Computed values

r²SCAN + spin-orbit coupling predicts that Y2Co3NiGe4 in P-4m2 has an orbital moments (spins along c, Ni) of 0.015 μB and an orbital moments (spins along a, Ni) of 0.006 μB. r²SCAN + spin-orbit coupling predicts that BaCoPdSb2 in P4/nmm has an orbital moments (spins along a, Co) of 0.098 μB. r²SCAN + spin-orbit coupling gives GaVSe3 in P21/m an orbital moments (spins along b, V) of -0.018 μB. r²SCAN + spin-orbit coupling predicts that Sc6Co5Pt in Cmmm has an orbital moments (spins along b, Pt) of 0.040 μB and an orbital moments (spins along a, Pt) of 0.038 μB. r²SCAN + spin-orbit coupling gives Y2FeIn8 in P4/mmm an orbital moments (spins along c, Fe) of 0.073 μB and an orbital moments (spins along a, Fe) of 0.082 μB. r²SCAN + spin-orbit coupling predicts that V5NiRu6 in Immm has an orbital moments (spins along b, Ni) of 0.052 μB and an orbital moments (spins along c, Ni) of 0.043 μB. r²SCAN + spin-orbit coupling predicts that VMn2Ga5 in I4/mmm has an orbital moments (spins along c, V) of -0.027 μB and an orbital moments (spins along a, V) of -0.027 μB. r²SCAN + spin-orbit coupling predicts that VRu3Si2 in P4/mmm has an orbital moments (spins along c, V) of 0.006 μB and an orbital moments (spins along a, V) of -0.011 μB. r²SCAN + spin-orbit coupling predicts that LaMnNiSi2 in I-4m2 has an orbital moments (spins along c, Ni) of 0.021 μB and an orbital moments (spins along a, Ni) of 0.022 μB. r²SCAN + spin-orbit coupling predicts that Y2CrZnAs2O2 in P-4m2 has an orbital moments (spins along c, As) of 0.002 μB and an orbital moments (spins along a, As) of 0.003 μB. r²SCAN + spin-orbit coupling predicts that V2MoMn in Fm-3m has an orbital moments (spins along a, V) of -0.023 μB, an orbital moments (spins along a, Mo) of -0.006 μB and an orbital moments (spins along a, Mn) of 0.010 μB. r²SCAN + spin-orbit coupling predicts that Zr3VZn8 in R3m has an orbital moments (spins along c, V) of -0.036 μB and an orbital moments (spins along a, V) of -0.038 μB. r²SCAN + spin-orbit coupling gives Ti3Au4In in P4/mmm an orbital moments (spins along c, Au) of 0.004 μB and an orbital moments (spins along a, Au) of -0.002 μB. r²SCAN + spin-orbit coupling predicts that TiCoIr6 in P4/mmm has an orbital moments (spins along c, Co) of 0.104 μB and an orbital moments (spins along a, Co) of 0.075 μB. r²SCAN + spin-orbit coupling gives MgNiRh2B in P4/mmm an orbital moments (spins along c, Ni) of 0.037 μB. r²SCAN + spin-orbit coupling gives Ni4PtIn in F-43m an orbital moments (spins along a, Ni) of 0.024 μB and an orbital moments (spins along a, Pt) of 0.035 μB. r²SCAN + spin-orbit coupling gives Ta2Co2Pd in P4/mbm an orbital moments (spins along a, Co) of 0.031 μB. r²SCAN + spin-orbit coupling gives Mn2Co2RhIrAl2 in P-4m2 an orbital moments (spins along [110], Al) of 0.004 μB. r²SCAN + spin-orbit coupling gives Sc2CoInC in P4/mmm an orbital moments (spins along a, Sc) of 0.000 μB, an orbital moments (spins along a, Co) of 0.063 μB, an orbital moments (spins along a, C) of 0.002 μB, an orbital moments (spins along c, Co) of 0.081 μB and an orbital moments (spins along c, C) of -0.001 μB. r²SCAN + spin-orbit coupling gives ZrTi4Co in C2/m an orbital moments (spins along b, Co) of 0.046 μB. r²SCAN + spin-orbit coupling gives FeNi in P63/mmc an orbital moments (spins along c, Ni) of 0.052 μB and an orbital moments (spins along a, Ni) of 0.050 μB. r²SCAN + spin-orbit coupling gives NbVCo2 in P4/mmm an orbital moments (spins along c, Nb) of -0.006 μB, an orbital moments (spins along c, V) of 0.004 μB, an orbital moments (spins along c, Co) of 0.051 μB, an orbital moments (spins along a, Nb) of -0.005 μB, an orbital moments (spins along a, V) of 0.002 μB and an orbital moments (spins along a, Co) of 0.052 μB. r²SCAN + spin-orbit coupling gives Nb3Mn3Ge2Si in P-62m an orbital moments (spins along b, Nb) of 0.000 μB and an orbital moments (spins along [210], Nb) of -0.005 μB. r²SCAN + spin-orbit coupling gives Mg2CrN3 in Cmc21 an orbital moments (spins along b, Cr) of -0.010 μB and an orbital moments (spins along c, Cr) of -0.011 μB.